| Compound | Symmetry | Functional | Remark | Result |
|---|---|---|---|---|
| Ca₂BiAs | P4/mmm | r²SCAN+rVV10 | - | unit cell volume 106.5 Å³; number of atoms in the cell 4; volume per atom 26.63 Å³ |
| BaTiPb2O6 | F-43m | DFT-PBEsol | - | unit cell volume (40 atoms) 549.0 Å³; volume per atom 13.73 Å³ |
| NaTiS2 | P-3m1 | HISS | - | unit cell volume (4 atoms) 71.06 Å³ |
| LaRuPbSi | P2₁/m | PET-OMat-S (machine-learned potential) | - | unit cell volume (8 atoms) 181.8 Å³ |
| half-Heusler LiInGe | F4̄3m | DFT-r2SCAN | - | unit cell volume (12 atoms) 252.2 Å³; volume per atom 21.02 Å³ |
| W₂SeS₂Te | P1 | rVV10 | doubtful: it relaxed to a cell whose proportions differ from the given one's by over 8% | unit cell volume 256.7 Å³; number of formula units Z 2; volume per atom 21.39 Å³ |
| Sc5GeTe4 | C2/m | r²SCAN+rVV10 | - | unit cell volume (Z = 2) 487.6 Å³; volume per atom 24.38 Å³ |
| CsIrO4 | C2/c | DFT-r2SCAN | - | unit cell volume 506.4 Å³; number of formula units Z 4 |
| HfGeO₄ | I4₁/amd | PET-OMat-S (machine-learned potential) | - | unit cell volume 284.1 Å³; number of atoms in the cell 24 |
| Cu₃Ag₂Au₂ | C2/m | DFT-r2SCAN | - | unit cell volume (14 atoms) 209.4 Å³ |
| MoSeTe | P-3m1 | PBE+D3(BJ) | - | unit cell volume 131.3 Å³; number of atoms in the cell 6 |
| Cs₂ZrF₆ | Pnnm | DFT-r2SCAN | - | unit cell volume 355.5 Å³; number of atoms in the cell 18 |
| Co₃Mn₇O₁₁ | P2₁ | r²SCAN+U | - | unit cell volume (42 atoms) 514.9 Å³; volume per atom 12.26 Å³ |
| AgAu3Zn2 | Cmmm | DFT-r2SCAN | - | unit cell volume 195.4 Å³; number of atoms in the cell 12 |
| AlSe | R3m | rev-vdW-DF2 | - | unit cell volume (hexagonal axes) 302.2 Å³; number of formula units Z 6 |
| In₄PAs₂Sb | P3m1 | PET-MAD-S 1.6 (machine-learned potential) | - | unit cell volume 233.8 Å³; number of formula units Z 1 |
| Tm2MgS4 | Fd-3m | DFT-PBE | - | unit cell volume 1352 Å³; number of atoms in the cell 56 |
| SnSiO₄ | P2₁ | MACE-MPA-0 (machine-learned potential) | - | unit cell volume (12 atoms) 225.0 Å³ |
| MoS₂ | R3̄m | r²SCAN+rVV10 | - | unit cell volume (hexagonal axes, 9 atoms) 160.8 Å³ |
| Pt₃Se₄Te₂ | P3m1 | rVV10 | - | unit cell volume (Z = 1) 208.9 Å³; volume per atom 23.21 Å³ |
| In₃Ga₃As₄Bi₂ | P3m1 | DFT-PBEsol | - | unit cell volume 340.5 Å³; number of formula units Z 1 |
| CdSiN2 | R-3m | optPBE-vdW | - | unit cell volume (hexagonal axes) 193.3 Å³; number of atoms in the cell 12 |
| RbCdIrBr₅Cl | P1 | HISS | - | unit cell volume 304.7 Å³; number of atoms in the cell 9 |
| GdC₂ | I4/mmm | MACE-MPA-0 (machine-learned potential) | not the ground state | unit cell volume (Z = 2) 87.38 Å³ |
| YTe | P6̄m2 | SCAN | - | unit cell volume 58.94 Å³; number of formula units Z 1 |
| In₃WN₅ | P6₃/mmc | DFT-r2SCAN | - | unit cell volume (18 atoms) 277.0 Å³ |
| CaAu2P | Cm | DFT-HSE06 | - | unit cell volume 175.2 Å³; number of formula units Z 2 |
| Cs₃N₂Br₉ | Cm | DFT-r2SCAN | - | unit cell volume 1145 Å³; number of formula units Z 2; volume per atom 40.88 Å³ |
| Rb₃Ti₃O(PO₄)₃(P₂O₇) | Pca2₁ | HSEsol | - | unit cell volume (Z = 4) 1686 Å³ |
| ZnGe | Cm | HISS | - | unit cell volume (Z = 4) 158.9 Å³ |
| KClF₄ | I4/mcm | r²SCAN+rVV10 | - | unit cell volume 387.4 Å³; number of atoms in the cell 24; volume per atom 16.14 Å³ |
| Na₂NiF₆ | Fm3̄m | PET-OMat-S (machine-learned potential) | - | unit cell volume 448.5 Å³; number of atoms in the cell 36 |